Simulation summary

With r2SCAN+rVV10, we obtain for Sr2RhGe in R3m a reflectance (450 nm) of 51 %, a reflectance (550 nm) of 41 %, a reflectance (633 nm) of 60 % and a reflectance (650 nm) of 64 %.
With r²SCAN, we obtain for SrLa2Ru in R3m a reflectance (450 nm) of 51 %, a reflectance (550 nm) of 51 %, a reflectance (633 nm) of 51 % and a reflectance (650 nm) of 51 %.